Simulation summary

PBEsol, harmonic predicts that orthorhombic sodium hafnate (Na2HfO3) (#71) has a ratio of the lowest phonon gap's upper edge to its lower (1 if there is no gap) by PBEsol of 1, a zero-point energy by PBEsol of 57.3 meV per atom, a vibrational entropy at 298 K by PBEsol of 126.6 J/(mol K) and a harmonic heat capacity at 298 K by PBEsol of 122.4 J/(mol K).
a learned potential, harmonic, at constant volume, on a structure that the potential relaxed and DFT didn't gives SrPd9Sb2P3 (P63/mmc) (element: Sr) a harmonic heat capacity at 298 K by a learned potential of 351 J/(mol K).
PET-OMAD-S (machine-learned potential) predicts that alpha-Mg3Bi2 (P-3m1) has an entropy at 298.15 K of 209.85 J/(mol K). As measured, it has a standard entropy of 191.9 J/(mol K) (298 K).
r²SCAN, harmonic gives cubic YCu26 (#225) a ratio of the lowest phonon gap's upper edge to its lower (1 if there is no gap) by r2SCAN of 1, a zero-point energy by r2SCAN of 29.8 meV per atom and a vibrational entropy at 298 K by r2SCAN of 907 J/(mol K).
PBEsol, quasi-harmonic to first order, at constant pressure gives ThAs (Fm-3m) a heat capacity at constant pressure at 300 K by PBEsol of 49.4 J/(mol K).
PET-OMAD-S (machine-learned potential) gives rock-salt RbCl (Fm-3m) a mean linear thermal expansion coefficient at 300 K of 37.45 10⁻⁶/K, a mean Grüneisen parameter at 300 K of 1.565, a heat capacity at constant pressure at 300 K of 51.62 J/(mol K) and an entropy at 298.15 K of 95.90 J/(mol K). Measurements on it find a linear thermal expansion coefficient of 35.4 10⁻⁶/K (300 K), a Grüneisen parameter of 1.45 (300 K), a heat capacity of 52.38 J/(mol K) (298 K) and a standard entropy of 95.9 J/(mol K) (B1, 298.15 K).
PBEsol gives CdZnS2 (R3m) a lowest optical phonon at the zone centre (negative if imaginary) of 52.19 cm⁻¹, a mean linear thermal expansion coefficient at 300 K of 5.776 10⁻⁶/K, a mean Grüneisen parameter at 300 K of 0.676, a heat capacity at constant pressure at 300 K of 91.76 J/(mol K) and an entropy at 298.15 K of 131.44 J/(mol K).
a learned potential, harmonic, at constant volume, on a structure that the potential relaxed and DFT didn't predicts that monoclinic Ta2Co3NiH (#8) (element: H) has a harmonic heat capacity at 298 K by a learned potential of 141.4 J/(mol K).
harmonic phonons (r²SCAN+U, with PBEsol+U's Born charges) gives Li3NiMnO5 (P2/c) a mean phonon frequency by r2SCAN+U of 401 cm⁻¹, a top of the phonon spectrum by r2SCAN+U of 725 cm⁻¹, a zero-point energy by r2SCAN+U of 74.6 meV per atom and a harmonic heat capacity at 298 K by r2SCAN+U of 182 J/(mol K).
PBEsol+DMFT at 600 K with a fixed double counting, paramagnetic gives CaCu5-type LaNi5 (P6/mmm) (double counting: fixed, kelvin: 600) a paramagnet's gap by DMFT of 0.0 eV, a mass enhancement by DMFT of 1.7, an electronic heat capacity coefficient γ by DMFT, per formula unit of 38.5 mJ/(mol K²), a paramagnet's largest lasting local moment along one axis by DMFT of 0.2 μB and a largest instantaneous local moment along one axis by DMFT of 1.03 μB. Measurements on LaNi5 (Haucke compound, P6/mmm) find a band gap of 0 eV (a metal, no gap) and a Sommerfeld coefficient of 36.48 mJ/(mol K²) (polycrystal, low-temperature calorimetry).
PBEsol predicts that MoSiAs (P4/nmm) has a lowest optical phonon at the zone centre (negative if imaginary) of 128.7 cm⁻¹, a mean linear thermal expansion coefficient at 300 K of 9.764 10⁻⁶/K, a mean Grüneisen parameter at 300 K of 2.091, a heat capacity at constant pressure at 300 K of 69.15 J/(mol K) and an entropy at 298.15 K of 86.13 J/(mol K).
a learned potential, harmonic, at constant volume, on a structure that the potential relaxed and DFT didn't predicts that rhombohedral ZrV2H3 (#166) (element: H) has a harmonic heat capacity at 298 K by a learned potential of 75.6 J/(mol K).